Al2BaS6Si (No. 1) by r2SCAN -> field gradient Vzz (Ba) -1.62 ×10²¹ V/m², field gradient's asymmetry (Ba) 0.95, quadrupole coupling size (Ba) 9.24 MHz, highest NQR line (Ba) 5.27 MHz, field gradient Vzz (Si) 0.63 ×10²¹ V/m², field gradient's asymmetry (Si) 0.32
Zn3InSnSe2 (R-3m) by HSE06 -> calculated band gap 0.00 eV